Calculated properties

Compound & Symmetry & Method & Result \\
\hline
full-Heusler LiRh2Si & - & DFT (r2SCAN) & distance to the convex hull 0.0 meV per atom; cohesive energy 5.16 eV atom⁻¹; Fermi-level density of states 0.23 per eV per atom; band value of the electronic specific heat coefficient 2.16 mJ/(mol K²); density ρ 8.45 g/cc \\
rhombohedral Ca3Ta3VN8 & R-3m & DFT (r2SCAN) & distance to the convex hull 81 meV per atom; cohesive energy 6.22 eV atom⁻¹; Fermi-level density of states 0.29 per eV per atom; band value of the electronic specific heat coefficient 10.3 mJ/(mol K²); density ρ 7.39 g/cc; DFT+SOC formation energy -1.339 eV atom⁻¹ \\
monoclinic Sr8AuGa2 & Cm & DFT (r2SCAN) & distance to the convex hull 90 meV per atom; cohesive energy 2.39 eV atom⁻¹; Fermi-level density of states 0.62 per eV per atom; band value of the electronic specific heat coefficient 16.2 mJ/(mol K²); density ρ 3.73 g/cc; DFT+SOC formation energy -0.262 eV atom⁻¹ \\
tetragonal LaAu2AlSi & P4/nmm & DFT (r2SCAN) & distance to the convex hull 0.0 meV per atom; cohesive energy 4.61 eV atom⁻¹; Fermi-level density of states 0.35 per eV per atom; band value of the electronic specific heat coefficient 4.15 mJ/(mol K²); density ρ 9.69 g/cc; DFT+SOC formation energy -0.834 eV atom⁻¹ \\
monoclinic Eu3ReO6 & P21/c & DFT (r2SCAN) & distance to the convex hull 25 meV per atom; cohesive energy 5.89 eV atom⁻¹; Fermi-level density of states 0.85 per eV per atom; band value of the electronic specific heat coefficient 20.0 mJ/(mol K²); density ρ 8.75 g/cc; DFT+SOC formation energy -2.785 eV atom⁻¹ \\
rhombohedral Sr2PdZnAl6 & R-3 & DFT (r2SCAN) & distance to the convex hull 93 meV per atom; cohesive energy 3.43 eV atom⁻¹; Fermi-level density of states 0.20 per eV per atom; band value of the electronic specific heat coefficient 4.8 mJ/(mol K²); density ρ 3.87 g/cc \\
tetragonal Ca2AuAl7 & P-4m2 & DFT (r2SCAN) & distance to the convex hull 54 meV per atom; cohesive energy 3.62 eV atom⁻¹; Fermi-level density of states 0.20 per eV per atom; band value of the electronic specific heat coefficient 4.7 mJ/(mol K²); density ρ 3.77 g/cc; DFT+SOC formation energy -0.352 eV atom⁻¹ \\
BaAu6Ge & R-3m & DFT (r2SCAN) & distance to the convex hull 55 meV per atom; cohesive energy 3.63 eV atom⁻¹; Fermi-level density of states 0.35 per eV per atom; band value of the electronic specific heat coefficient 6.56 mJ/(mol K²); density ρ 12.69 g/cc; DFT+SOC formation energy -0.316 eV atom⁻¹ \\
monoclinic Au6Ga2Sn & C2/m & DFT (r2SCAN) & distance to the convex hull 56 meV per atom; cohesive energy 3.35 eV atom⁻¹; Fermi-level density of states 0.31 per eV per atom; band value of the electronic specific heat coefficient 6.66 mJ/(mol K²); density ρ 13.83 g/cc; DFT+SOC formation energy -0.078 eV atom⁻¹ \\
tetragonal CaNi4Au8 & I4/mmm & DFT (r2SCAN) & distance to the convex hull 52 meV per atom; cohesive energy 3.86 eV atom⁻¹; Fermi-level density of states 0.58 per eV per atom; band value of the electronic specific heat coefficient 17.8 mJ/(mol K²); density ρ 14.54 g/cc \\
monoclinic Ce2PrNd3N6 & C2/m & DFT (r2SCAN) & distance to the convex hull 1 meV per atom; Fermi-level density of states 0.43 per eV per atom; band value of the electronic specific heat coefficient 12.0 mJ/(mol K²); density ρ 7.69 g/cc; total magnetisation with the Pr and Nd 4f moments omitted 0.00 μB per formula unit \\
tetragonal LaScGa & P4/nmm & DFT (r2SCAN) & distance to the convex hull 0.0 meV per atom; cohesive energy 4.14 eV atom⁻¹; Fermi-level density of states 0.36 per eV per atom; band value of the electronic specific heat coefficient 2.52 mJ/(mol K²); density ρ 5.24 g/cc \\